{"formula": "CaInGaBi", "sg": "Pmmm", "xc": "r²SCAN+rVV10", "absorption cross section per particle volume (C_abs/V) for a small sphere immersed in water, 400 to 700 nm [μm²/μm³]": 13, "absorption cross section per particle volume (C_abs/V) for a small sphere immersed in water, 700 to 1350 nm [μm²/μm³]": 2.7}
{"formula": "Sr3MoN4", "sg": "Pmn21", "xc": "DFT (r2SCAN)", "occupation n_4d per Mo atom": 3.8, "centre of gravity of the occupied Mo 4d states with respect to the top of the valence band [eV]": -3.09, "occupation n_2p per N atom": 4.4, "centre of gravity of the occupied N 2p states with respect to the top of the valence band [eV]": -1.60}
{"formula": "rhombohedral Th2Co7", "xc": "DFT (r2SCAN)", "calculated band gap [eV]": 0.00}
{"formula": "NaUO3", "sg": "Pnma", "xc": "r²SCAN+U and HSE06", "electronic contribution to the dielectric constant": 4.15, "ionic permittivity": 13.2, "index of refraction (n)": 2.04, "birefringence": 0.014, "electronic zero-frequency reflectivity R(0)": 0.116, "high-frequency polarizability α∞ [Å³ per formula unit]": 8.63}
{"formula": "CaPd2Ga5", "sg": "Immm", "xc": "DFT (r2SCAN)", "minimum palladium–gallium bond distance d_min [Å]": 2.43, "minimum calcium–palladium bond distance d_min [Å]": 3.24}
{"formula": "HfRhIn", "sg": "P-62m", "xc": "DFT (r2SCAN)", "magnetic moment [μB/atom]": 0.03}
{"formula": "Sr2Au2Zn3", "sg": "C2/m", "xc": "DFT (r2SCAN)", "bare conduction-electron plasma energy Ep [eV]": 4.65, "minimum principal-axis bare plasma energy ħω_p,min [eV]": 3.53, "lowest plasmon energy ħω_pl [eV]": 9.02, "localised surface plasmon Q factor (−ε1/ε2) for 633 nm light": 0.64, "solar energy absorption of an opaque layer [%]": 33, "VLT (10 nm film) [%]": 30}
{"formula": "Pb3S2Se", "sg": "P63/mmc", "xc": "vdW-DF3-opt1", "calculated band gap [eV]": 1.27}